Computed values

According to SCAN, TiO3 [No. 182] (constrained to the IrO3 lattice) (remark: doubtful: the run may have ended in a false, metastable or unconverged electronic or spin state) has a density of states within about 0.2 eV of the Fermi level of 1.585 states/eV per atom and a largest spin moment on one atom of 0.000 μB.
At the r²SCAN+rVV10 shifted to the HSE06 gap level, C26H20N2S6 [No. 2] shows a refractive index at long wavelengths of 2.29, an electronic permittivity of 5.23, a birefringence at long wavelengths of 0.928, a birefringence at 589 nm of 0.938 and an onset of direct absorption at 1 per μm of 1.29 eV.
According to DD-RSH-CAM, a Li dopant on a Mg site (Li(Mg)) in MgGe2O5 [No. 2] (remark: further charges may be stable) has a transition level above valence band (0/-1) of 2.50 eV and a transition level below conduction band (0/-1) of 3.91 eV.
At the r²SCAN+rVV10 level, a neutral Cu vacancy in SrCuF4 [I4/mcm] (24-atom cell) shows a net spin moment of the cell of 3 μB and a largest spin moment on one atom of 1.228 μB.
According to r²SCAN+rVV10, Ti2C(111)/Hf2S(0001) has a work of separation of 4.96 J/m², a shortest distance across of 2.30 Å and a contact potential of 0.785 eV.
At the DFT (r2SCAN) level, Cu2NiSn [No. 123] shows an absorption of a small sphere in water (400 to 700 nm) of 21 μm²/μm³ and an absorption of a small sphere in water (700 to 1350 nm) of 6.3 μm²/μm³.
At the PET-OMat-S (machine-learned potential) level, Ru5CoNi2 [No. 139] (under an applied pressure of 16 GPa) shows a volume of 12 Å³/atom.
According to DFT (r2SCAN), TiV6W5 [No. 71] has a plasma frequency of 5.83 eV, a rms Fermi velocity of 4.49 ×10⁵ m/s, a resistivity times mean free path of 7.12 ×10⁻¹⁶ Ω m², a lowest plasma frequency of 5.50 eV, a highest plasma frequency of 6.43 eV and a resistivity times mean free path along best axis of 5.78 ×10⁻¹⁶ Ω m².
According to DFT (LDA), ZnHfN2 [No. 122] (remark: doubtful) has a hole mass (harmonic mean over directions) of 1.366 m_e.
At the r²SCAN+rVV10 level, InAlTe3 [No. 14] shows a volume of 34 Å³/atom.
At the DFT (PBEsol) level, SrAu2Zn2 [No. 129] (remark: doubtful: the k-mesh, or the interpolation on it, may be too coarse) shows a density of states within about 0.2 eV of the Fermi level of 0.447 states/eV per atom.
At the DFT (PBEsol) level, the neutral Ir vacancy (V(Ir)) in Y3Ir2NiAl3 [No. 157] (27-atom supercell) shows a density of states within about 0.4 eV of the Fermi level of 0.655 states/eV per atom.
According to DFT (PBEsol), LiTiIrSn [F-43m] has a hole mass (harmonic mean over directions) of 0.801 m_e, a shear modulus (Hill average) of 73.83 GPa, a Young's modulus (Hill average) of 191.6 GPa, an elastic constant C11 of 218.9 GPa and an elastic constant C12 of 127.1 GPa.
According to HSE06+BSE, rhombohedral potassium metaniobate (shear strain of +2.25% between the [11-20] and [1-100] directions) has a binding energy of the lowest direct exciton of 0.696 eV, an energy of the lowest bright exciton of 4.061 eV and a refractive index at 589 nm with excitons of 2.328. Experimentally, unstrained KNbO3 (Amm2) has a refractive index of 2.2 (single crystal, at 633 nm).
According to DFT (PBEsol), stannite-type CuZn2InS4 (+2.4% uniaxial deformation along [110], cell otherwise fixed) has a lowest optical phonon at the zone centre (negative if imaginary) of 82.42 cm⁻¹.
According to PET-OMat-S (machine-learned potential), LaSn2BiO6 [No. 148] has a volume of 18 Å³/atom.
At the r²SCAN+U level, Zn2FeWO6 [P1] shows an electron mass (at 10° from [110]) of 1.1 m_e, an electron mass (at 9° from [1−10]) of 1.4 m_e and an electron mass (normal to the ab plane) of 23 m_e.
According to r²SCAN+SOC, K3La2YO6 [No. 12] has a r2SCAN gap with the coupling of 4.21 eV.
At the r²SCAN+U and HSE06 level, iron titanium trioxide (FeTiO3) [No. 1] (remark: signs depend on the cell's orientation) shows a piezoelectric strain coefficient (d11) of 1.0 pC/N, a piezoelectric strain coefficient (d12) of -0.8 pC/N, a piezoelectric strain coefficient (d13) of 0.4 pC/N, a piezoelectric strain coefficient (d14) of 1.5 pC/N, a piezoelectric strain coefficient (d15) of -2.5 pC/N and a piezoelectric strain coefficient (d16) of 1.3 pC/N.
According to a learned potential, on a structure that the potential relaxed and DFT didn't, Ta6Al7 [No. 166] has a volume by a learned potential, on a structure that it relaxed and DFT didn't of 16.01 Å³ per atom, a formation energy by a learned potential, on a structure that it relaxed and DFT didn't of -0.280 eV per atom and an energy above rivals by a learned potential, on a structure that it relaxed and DFT didn't of 30 meV per atom.
At the DFT (r2SCAN) level, HfRuIrGa [No. 216] shows a formation energy of -0.8 eV/atom.
At the r²SCAN+SOC level, BiSb3S6 [P21/m] (remark: The undoped crystal's own electrons and holes change the coefficient by 10 μV/K or more up to 10¹⁹ per cm³ at 900 K, and the second set's often at heavier doping and lower temperature too. Those values hang on the gap, and on giving electrons and holes the same relaxation time. r2SCAN usually makes a gap too narrow. HSE06 gives these bands a gap of 1.24 eV) shows a undoped carriers of each sign (600 K) of 1.8e+16 per cm³ and a undoped carriers of each sign (900 K) of 5.9e+17 per cm³.
At the r²SCAN+rVV10 level, Sb2AsSe2 [C2/m] (at 300 K) shows a cubic forces at classical thermal displacements percent of harmonic of 18, a four phonon percent of heat carrying phonons scattering of 13 and a tunnelling percent of conductivity of 6.
According to r²SCAN with HSE06 band edges, Y2C on GaN(0001) (remark: this method failed its lab check) has an electron barrier of 1.62 eV and a hole barrier of 1.54 eV.
At the r²SCAN+rVV10 level, orthorhombic lithium selenoindate shows a vibrational free energy (50 K) of 33 meV/atom, a vibrational free energy (100 K) of 27 meV/atom, a vibrational free energy (200 K) of 6 meV/atom, a vibrational free energy (298 K) of -25 meV/atom, a vibrational free energy (600 K) of -165 meV/atom and a vibrational free energy (1000 K) of -408 meV/atom.
At the r²SCAN+rVV10 with HSE06 band edges level, R-3m Ba3P2O8(0001) on F-43m CdTe(100), fit 3 shows a valence offset (film less substrate) of -1.56 eV and a conduction offset (film less substrate) of 4.20 eV.
According to DFT (r2SCAN), CdGa4As4S [R3m] (at 300 K) has a lattice thermal conductivity within one 100 nm grain (a) of 9.9 W/(m K), a lattice thermal conductivity within one 100 nm grain (b) of 9.9 W/(m K) and a lattice thermal conductivity within one 100 nm grain (c) of 2.9 W/(m K).
According to DFT (r2SCAN), ScZrS3 [No. 11] has a mean Bader basin volume (Sc) of 10.3 Å³, a mean Bader basin volume (Zr) of 13.2 Å³ and a mean Bader basin volume (S) of 27.8 Å³.
At the r²SCAN+rVV10 level, molybdic anhydride (MoO3) [No. 7] shows an electron effective mass of 1.90 m_e.
According to DFT (r2SCAN), SrTl [Pm-3m] has a plasma frequency of 5.88 eV, a rms Fermi velocity of 9.25 ×10⁵ m/s and a resistivity times mean free path of 13.6 ×10⁻¹⁶ Ω m².
According to DFT (PBEsol), CuAl3 [No. 164] has a resistivity at 300 K of 5 μΩ cm.
At the r²SCAN+rVV10 level, Th(100)/NbAs(001), lattice match 2 shows a shortest distance across of 3.11 Å.